{"compound": "TiMoS4", "space_group": "Cm", "method": "PBE+D3(BJ)", "conventional cell volume [Å³]": 207.9, "number of atoms in the cell": 12, "volume per atom [Å³]": 17.32}
{"compound": "LuFe₄Ge₂", "space_group": "P4₂/mnm", "method": "DFT-PBEsol", "conventional cell volume (14 atoms) [Å³]": 185.7}
{"compound": "Zr₂V₄Zn₃C₃", "space_group": "C2/c", "method": "DFT-r2SCAN", "conventional cell volume (48 atoms) [Å³]": 620.2}
{"compound": "WPdSi", "space_group": "Pnma", "method": "MACE-MPA-0 (machine-learned potential)", "conventional cell volume [Å³]": 166.6, "number of atoms in the cell": 12, "volume per atom [Å³]": 13.89}
{"compound": "KNaPbHgCl6", "space_group": "R3", "method": "DFT-r2SCAN", "conventional cell volume (hexagonal axes) [Å³]": 871.9, "number of atoms in the cell": 30}
{"compound": "Li₂Ba₂ZrS₅", "space_group": "C2/m", "method": "DFT-r2SCAN", "conventional cell volume (20 atoms) [Å³]": 469.7, "volume per atom [Å³]": 23.48}
{"compound": "Ti₄C₃", "space_group": "R3̄m", "method": "r²SCAN+rVV10", "conventional cell volume (hexagonal axes) [Å³]": 240.7, "number of atoms in the cell": 21}
{"compound": "Fe₂BiSb₂O₇", "space_group": "P2₁", "method": "PBE+U", "conventional cell volume (Z = 2) [Å³]": 334.3}